| crystal | symmetry | functional | calculated minimum direct energy gap [eV] | calculated band gap with SOC [eV] | calculated minimum vertical band gap in the presence of SOC [eV] |
|---|---|---|---|---|---|
| Hf₂N₂Se | #194 | HSE06 | 2.84 | 1.42 | 2.79 |